Simulation summary

crystal	space group	theory	result
Au2PdLa5	Pbam	r2SCAN	number of electrons in occupied 5d states per La atom 2.2; occupied La 5d band center relative to the Fermi level -1.60 eV; number of electrons in occupied 4f states per La atom 0.1; occupied La 4f band center relative to the Fermi level -1.70 eV; number of electrons in occupied 4d states per Pd atom 9.1; occupied Pd 4d band center relative to the Fermi level -4.03 eV
CrFeP	Pnma	r2SCAN	maximum spin moment within an atomic sphere 2.64 μ_B; altermagnetic stabilisation energy, min E_other − min E_AM -113 meV per magnetic atom
tetragonal GeAs	-	r2SCAN	number of electrons in occupied 4s states per Ge atom 1.6; occupied Ge 4s band center relative to the Fermi level -8.25 eV; number of electrons in occupied 4p states per Ge atom 2.4; number of electrons in occupied 4s states per As atom 1.6; occupied As 4s band center relative to the Fermi level -11.03 eV; number of electrons in occupied 4p states per As atom 3.4
VTi2S6	P-1	r2SCAN+rVV10	volume magnetization μ_0M 0.069 T; spin polarization at the Fermi level 95 %